Calculated properties

Calculations on Ba2Ca3Ag2 (space group C2/m, #12) with r2SCAN yield a Ba 5p electron count per atom (filled states) of 6.0, an E_F-referenced center of mass of the occupied Ba 5p partial DOS of -14.44 eV, an Ag 4d electron count per atom (filled states) of 9.9 and an E_F-referenced center of mass of the occupied Ag 4d partial DOS of -4.97 eV.